Simulation summary

K2CdFeF6 [I4/mmm]; r2SCAN+U; CBM effective mass 0.53 mₑ
Na2Cd2O3 [P21/c]; DFT-r2SCAN; CBM effective mass 0.25 mₑ
Ca3WO6 [C2/m]; DFT-r2SCAN; CBM effective mass 1.40 mₑ
C10H14N4O2 [Cc, No. 9]; r2SCAN+rVV10; CBM effective mass 3.40 mₑ
C2H6ClN5O4 [P-1, No. 2]; r2SCAN+rVV10; CBM effective mass 4.30 mₑ
Cd2Pb3S3Se2 [R-3m, No. 166]; LDA (VWN)+SOC (remark: doubtful); CBM effective mass 0.15 mₑ
ordered Ca2Sn0.5Ge0.5Se3 [C2/m, No. 12]; SCAN+rVV10 (remark: doubtful); CBM effective mass 0.15 mₑ
NaTl2Sc3F12 [R-3m, No. 166]; DFT-r2SCAN; CBM effective mass 1.20 mₑ
HgZnP2O7 [C2, No. 5]; DFT-r2SCAN; CBM effective mass 0.50 mₑ
Ag2CdTiTe4 [I-42m, No. 121]; TM; CBM effective mass 0.88 mₑ
Mg2AgInTe4 [I-42m, No. 121]; r2SCAN+D4; CBM effective mass 0.16 mₑ
Zn2HfSiO6 [R3]; MGGAC; CBM effective mass 0.38 mₑ